First-principles data

We ran HSE12s on Au2InSb (space group P4/mmm) and found that its DOS within ~0.4 eV of EF is 0.350 states/eV per atom. When SbSe (space group C2/m) is calculated with r2SCAN+rVV10 (remark: metallic, and in good metals electrons carry most of the heat), the Pugh's ductility index (B/G) is 2.22, the speed of longitudinal sound waves is 2.62 km s⁻¹, the sound velocity vT (shear mode) is 1.39 km s⁻¹, the Debye velocity is 1.55 km s⁻¹, the Debye temperature θD is 149 K and the κph,min is 0.31 W/m-K. We ran r2SCAN on Rh5Sr8 (space group Pm-3m) and found that its elastic constant C11 is 78.4 GPa, its elastic constant C12 is 17.5 GPa and its elastic constant C44 is 7.8 GPa. When La4P2Br3 (space group P-3m1) is calculated with anisotropic Eliashberg theory in r2SCAN, the anisotropic Migdal–Eliashberg critical temperature Tc (r²SCAN, SOC-corrected where applicable) is 0.2 K.